Calculated properties

- CoNi (R-3m): r²SCAN elastic constant C11 403 GPa, elastic constant C12 156 GPa, elastic constant C13 113 GPa, elastic constant C33 430 GPa, elastic constant C44 91.0 GPa, elastic constant C14 42.8 GPa
- Mg(H2PO4)2·4H2O (P-1): HSE06 theoretical direct gap Eg^dir 7.65 eV, theoretical energy gap including spin-orbit interaction 7.59 eV
- Sc3Cu3SiGe2 (P-62m): PBEsol frequency of the lowest Γ-point optical mode (negative values denote imaginary frequencies) 118.5 cm^-1
- C28H22Cd3O20P4 (P-1): r2SCAN+rVV10 hole DOS effective mass 6.0 m_0, valence-band effective DOS at 300 K 3.7e+20 cm^-3, valence-band separation Ev1 − Ev2 0.00 eV